a (110)-oriented skutterudite BaPt4Ge12 surface (top layer 2 Ge, then Pt2Ge2) was studied in r²SCAN, where its WF equals 4.6 eV. Within r²SCAN+rVV10, C22H18Br2N2O8 (#12) is found to have an average electron effective mass of 4.60 mₑ. Within r²SCAN, NdCr2B6 (#71) is found to have a total magnetic moment without the 4f contribution of 0.00 μB per formula unit. Within r²SCAN+rVV10, Rb3K2InCl6 (#12) is found to have a density-of-states mass of conduction electrons of 1.3 mₑ, a conduction band effective density of states N_c at room temperature of 3.9e+19 cm^-3, an energy separation between the two lowest conduction bands of 0.48 eV, a hole effective mass of 6.8 mₑ, an effective hole mass for density of states calculations of 6.8 mₑ and a 300 K effective density of valence-band states N_V of 4.4e+20 cm^-3. Ca5In2Sb6 (#55) was studied in r²SCAN+rVV10, where its modulus of rigidity (G) equals 24.3 GPa, its elastic modulus (E) equals 61.0 GPa, its Poisson's ratio ν equals 0.25, its volumetric mass density equals 4.91 g/cm^3, its K equals 41.0 GPa and its universal anisotropic index equals 0.31. Measurements on it find a shear modulus of 21.9 GPa (speed of sound), a density of 4.87 g/cm³ (orthorhombic, calculated from X-ray cell) and a bulk modulus of 38.2 GPa (speed of sound). CaIrIn4 (#51) was studied in r²SCAN + spin-orbit coupling (remark: The undoped crystal's own electrons and holes change the coefficient by 10 μV/K or more up to 10²¹ per cm³ at 300 K, up to 10²¹ at 600 K and up to 10²¹ at 900 K, and the second set's often at heavier doping and lower temperature too. Those values, of which some even have their sign reversed, hang on the overlap, and on giving electrons and holes the same relaxation time. HSE06 gives these bands no gap), where its intrinsic a-axis conductivity normalised by the relaxation time τ at room temperature equals 140 ×10¹⁸ per Ω m s, its intrinsic a-axis conductivity normalised by the relaxation time τ at 600 K equals 140 ×10¹⁸ per Ω m s, its intrinsic a-axis conductivity normalised by the relaxation time τ at 900 K equals 140 ×10¹⁸ per Ω m s, its conductivity-to-relaxation-time ratio (undoped, b direction, 300 K) equals 350 ×10¹⁸ per Ω m s, its conductivity-to-relaxation-time ratio (undoped, b direction, 600 K) equals 350 ×10¹⁸ per Ω m s and its conductivity-to-relaxation-time ratio (undoped, b direction, 900 K) equals 340 ×10¹⁸ per Ω m s. SnSe5 (C2/m) was studied in r²SCAN+rVV10 and r²SCAN, where its strongest infrared line wavenumber equals 20 cm⁻¹, its intensity of the strongest infrared line equals 1651 km/mol, its infrared intensity sum equals 3441 km/mol and its maximum polar LO phonon wavenumber equals 270 cm⁻¹. ZrTi2CuO (I4/mcm) (on the lattice of ZrTi2PdO) was studied in r²SCAN, where its phonon resistivity ρ_ph perpendicular to c at room temperature equals 120.0 uOhm cm, its phonon-limited resistivity along the c axis at room temperature equals 77.34 uOhm cm, its λ equals 0.604 and its mean free path of electrons at room temperature equals 1.649 nm.